DFT results

At the DFT-r2SCAN level, Ce<sub>2</sub>Zn<sub>6</sub>Ge<sub>3</sub> [P-62m] shows an electronic density of states at the Fermi level N(E<sub>F</sub>) of 0.16 per eV per atom.
According to DFT-r2SCAN, Mg<sub>4</sub>NiSb [Immm] has an electronic density of states at the Fermi level N(E<sub>F</sub>) of 0.42 per eV per atom.